{"formula": "rhombohedral K3TaSeTe3", "sg": "R3m, #160", "case": "neutral V_{Ta}, 32-atom host supercell, chemical potentials taken from the elemental phases", "xc": "MACE-MPA-0 (machine-learned potential)", "formation energy [eV]": 2.63}
{"formula": "(010)-oriented orthorhombic Nb2W2Mo surface", "sg": "Fmm2, #42", "case": "thickness t = 6.8 Å", "xc": "GGA-PBEsol", "E_vac − E_F [eV]": 4.79}
{"formula": "orthorhombic Fr2PdP2", "sg": "Cmcm, #63", "xc": "r²SCAN+rVV10", "convex hull distance ΔE_hull [meV atom⁻¹]": 0.0, "density ρ [g/cc]": 6.26, "energy of formation including the spin-orbit interaction [eV per atom]": -0.616}
{"formula": "I4/mmm TiGa3(001) on I-4 Cu2ZnGeTe4(001)", "xc": "r²SCAN+rVV10", "remark": "this method failed a lab check: work of separation", "work of separation [J m-2]": 1.72}
{"formula": "hexagonal Ti3Cu4Si2", "sg": "P-62m, #189", "xc": "r²SCAN", "DOS at E_F [per eV per atom]": 0.45}
{"formula": "tetragonal ZnGa2SiAs4", "sg": "I-42m, #121", "case": "p-type transport", "xc": "HSE06+SOC", "maximum S²σ/τ at 300 K for abs(S) ≥ 100 μV/K [×10¹⁰ W/(m K² s)]": 6.9, "maximum S²σ/τ at 600 K for abs(S) ≥ 100 μV/K [×10¹⁰ W/(m K² s)]": 29}
{"formula": "monoclinic AcLaTl2Se4", "sg": "P2/m, #10", "xc": "HSE12s", "bulk elastic modulus [GPa]": 36}
{"formula": "tetragonal Sr2Pt4Si3", "sg": "I-4m2, #119", "case": "(100) biaxial strain, ε_∥ = -3%, ε_⊥ = 0", "xc": "r²SCAN", "N(E) within ~0.2 eV of E_F [states/eV per atom]": 0.544, "energy difference ΔE with respect to the unstrained lattice [meV atom⁻¹]": 32.36, "half-trace of the in-plane stress tensor (compression negative) [GPa]": -9.470}